Simulation summary

YScRhPt (space group P4mm), (110) surface, 9.4 Å film | HSE12s (remark: doubtful: it includes the strain energy of another functional's geometry) | surface energy: 1.2 J m⁻²
NiAl(110) on Nb2C(01−12) (anti-CdI2 structure) | r²SCAN+rVV10 | interface separation energy: 3.10 J m⁻² | work of adhesion (capped at twice the metal surface energy): 3.10 J m⁻² | Young contact angle θ_Y: 56.7 degrees | interfacial separation: 1.87 angstrom
monoclinic Gd(SO3)F (space group P21/m) | r²SCAN | hull distance: 86 meV per atom | cohesive energy: 5.44 eV per atom | density: 4.23 g/cm3
trigonal CsTlNpF6 (space group P312) | r²SCAN+U | Np-site μ_spin magnitude (incl. SOC): 2.46 μ_B | total m_s (with SOC): 2.87 μB per formula unit
As16Te3 (space group R-3m) | r²SCAN+rVV10 | 11 component of the elastic stiffness tensor in Voigt notation: 125 GPa | 12 component of the elastic stiffness tensor in Voigt notation: 37.7 GPa | 13 component of the elastic stiffness tensor in Voigt notation: 27.1 GPa | 33 component of the elastic stiffness tensor in Voigt notation: 32.0 GPa | 44 component of the elastic stiffness tensor in Voigt notation: 22.6 GPa | 14 component of the elastic stiffness tensor in Voigt notation: 14.8 GPa
monoclinic RbTl2IF2 (space group P21/m) | r²SCAN shifted to the HSE06 gap + SOC | photon energy hν at the 1 per micron onset of direct absorption: 3.42 eV | calculated energy difference ΔE (absorption onset minus band gap): 0.11 eV | photon energy hν at the 10 per micron onset of direct absorption: 3.63 eV | direct-transition absorption coefficient α(589 nm): 0.00 per μm | ideal solar conversion efficiency of a 0.5 micron thick PV cell without phonon-assisted absorption: 1.5 %
monoclinic GaP3O9 (space group Cc) | r²SCAN | max. polar LO freq.: 1342 1/cm
tetragonal CaY2Pd2 (space group P4/mbm) | r²SCAN | formation enthalpy: -0.7 eV per atom
monoclinic KSmP2S7 (space group P21/c) | r²SCAN shifted to the HSE06 gap (remark: 4f levels left out) | photon energy hν at the 1 per micron onset of direct absorption: 3.85 eV | calculated energy difference ΔE (absorption onset minus band gap): 0.10 eV | photon energy hν at the 10 per micron onset of direct absorption: 4.21 eV | direct-transition absorption coefficient α(589 nm): 0.00 per μm | ideal solar conversion efficiency of a 0.5 micron thick PV cell without phonon-assisted absorption: 0.2 %
monoclinic Rb2SrPuBr6 (space group P21/c) | r²SCAN+U | hull distance: 0.0 meV per atom | density: 4.22 g/cm3
orthorhombic MgSeO3 (space group Pnma) | r²SCAN | atomic volume: 14 Å³ per atom
orthorhombic TiCoCu (space group Cmcm) | r²SCAN | shortest Ti–Co distance: 2.51 angstrom | shortest Cu–Cu distance: 2.52 angstrom